Calculated properties

Formula & Symmetry & Case & Theory & Magnetic ions' share of the states at the poorer edge of the gap by DMFT, taken as 0 if there is no gap or a wide band sets it [%] \\
\hline
Mn3Co3Ga2 & R3m & j: 0.9, double counting: fixed, bands: r2scan, kelvin: 600 & r2SCAN+DMFT at 600 K with J = 0.9 eV and a fixed double counting & 0.00 \\
Tc8Sr7O24 & P-4m2, #115 & double counting: following, bands: pbesol, kelvin: 600 & PBEsol+DMFT at 600 K & 0.00 \\